{"formula": "ZnAl4HfN6", "sg": "Cm", "xc": "rSCAN", "remark": "doubtful: it includes the strain energy of another functional's geometry", "formation energy [eV per atom]": -1.43}
{"formula": "ThIrGe3", "sg": "I4mm", "xc": "DFT-r2SCAN", "formation energy [eV per atom]": -0.65}
{"formula": "Al5OsRe3W", "sg": "P4mm", "xc": "DFT-r2SCAN", "formation energy [eV per atom]": -0.37}
{"formula": "H4Mg2Ni", "sg": "I-42m", "xc": "DFT-r2SCAN", "formation energy [eV per atom]": -0.26}
{"formula": "N3NaTa2", "sg": "P-3m1", "xc": "DFT-r2SCAN", "formation energy [eV per atom]": -1.10}
{"formula": "Al5RuTi2", "sg": "P4/mmm", "xc": "DFT-PBE", "remark": "doubtful: it includes the strain energy of another functional's geometry", "formation energy [eV per atom]": -0.35}
{"formula": "CClLa2N3", "sg": "Cmmm", "xc": "DFT-r2SCAN", "formation energy [eV per atom]": -1.60}
{"formula": "BrKS3", "sg": "R3m", "xc": "PBEsol+D3(BJ)", "formation energy [eV per atom]": -0.49}
{"formula": "TiTa2NbGe4", "sg": "I-4m2", "xc": "r2SCAN+SOC", "remark": "doubtful: it includes the strain energy of another functional's geometry", "formation energy [eV per atom]": -0.15}
{"formula": "Cl2NZr2", "sg": "P-3m1", "xc": "r2SCAN+rVV10", "formation energy [eV per atom]": -2.03}
{"formula": "RbBiW2O8", "sg": "C2/c", "xc": "r2SCANh", "formation energy [eV per atom]": -2.16}
{"formula": "F2Mg", "sg": "Fd-3m", "xc": "DFT-PBE", "formation energy [eV per atom]": -3.38, "experiment": "F2Mg (P42/mnm): formation enthalpy = -1120 kJ/mol (298 K)"}